{"compound": "hexagonal GST-225", "space_group": "P-3m1", "method": "rev-vdW-DF2", "unit cell volume [Å³]": 271.2, "number of formula units Z": 1}